DFT results

At the LDA level, SrPbZn2O2S2 [P3m1] shows a unit cell volume (Z = 1) of 147.3 Å³. At the SevenNet-l3i5 (machine-learned potential) level, TlHgCl3 [Pnma] shows a unit cell volume (Z = 4) of 642.5 Å³. At the r2SCAN level, Ca5Ga4Sn intermetallic [P4/mmm] shows a unit cell volume (Z = 1) of 250.6 Å³. At the PBEsol level, Ta2CuPtPd12 intermetallic [I4/mmm] shows a unit cell volume of 468.0 Å³ and a number of formula units Z of 2. According to r2SCAN+rVV10, Sr2Pd2GeP [P-6m2] has a unit cell volume of 137.8 Å³ and a number of atoms in the cell of 6. According to r2SCAN, BaSr3Pt8 intermetallic [R3m] has a unit cell volume (hexagonal axes) of 729.4 Å³ and a number of formula units Z of 3. According to revTPSS, Ti3CN2 [Immm] has a unit cell volume (12 atoms) of 115.8 Å³ and a volume per atom of 9.650 Å³. At the r2SCAN+rVV10 level, calcium bismuth oxide (CaBi2O4) [C2/m] shows a unit cell volume of 236.6 Å³, a number of formula units Z of 2 and a volume per atom of 16.90 Å³.